Computed values

Within r2SCAN+U, DyNiPtO4 (dysprosium nickel platinum oxide) (P-1, #2) (remark: 4f moments left out) is found to have a magnetic moment of 0.00 μB per atom.
CrTaF6 (chromium tantalum fluoride) (Fm-3m, #225) was studied in r²SCAN (remark: doubtful: two programs disagree under PBEsol), where its magnetic moment equals 0.62 μB per atom.
Sc2NbCo5Si2 (P4/mbm) was studied in r²SCAN, where its magnetic moment equals 0.34 μB per atom.
Within r²SCAN, Na4WO5 (sodium tungsten oxide) (C2/c, #15) is found to have a magnetic moment of 0.00 μB per atom.
La2Cr4SiGe3C2 (I4mm, #107) was studied in r²SCAN, where its magnetic moment equals 0.60 μB per atom.
Ta3Te4 (tantalum telluride) (C2/m, #12) was studied in r²SCAN, where its magnetic moment equals 0.00 μB per atom.
TiSn2O6 (titanium tin oxide) (Pnn2, #34) was studied in HSE, where its magnetic moment equals 0.00 μB per atom.
Within r2SCAN+U, Ag3Mn4ZrO12 (Im-3) is found to have a magnetic moment of 0.55 μB per atom.